crystal, symmetry, functional, result
B1 AgF, -, BLYP, cell volume (8 atoms) 133.8 Å³
AlInN2, Pm, DFT-PBEsol, cell volume 125.7 Å³; number of formula units Z 3
CdMg3O7Zn3, R3m, DFT (r2SCAN), cell volume (hexagonal axes) 522.0 Å³; number of formula units Z 3; volume per atom 12.43 Å³
AlPd2Sr2, Fdd2, DFT (r2SCAN), cell volume (40 atoms) 986.8 Å³; volume per atom 24.67 Å³